Computed values

Crystal, Symmetry, Method, Result
NbFeNiGa, #119, MACE-MPA-0 (machine-learned potential), cell volume V 106.4 Å³; number of formula units Z 2
3R-MoS2, R3m, r²SCAN+rVV10, "volume of the unit cell (hexagonal axes, 9 atoms) 162.1 Å³"